DFT results

When PdOsP (F-43m) is calculated with r2SCAN-L, the unit cell volume is 176.9 Å³ and the number of atoms in the cell is 12.
When MoSeTe (P-6m2) is calculated with SevenNet-0+D3(BJ) (machine-learned potential), the conventional cell volume is 132.9 Å³, the number of atoms in the cell is 6 and the volume per atom is 22.16 Å³.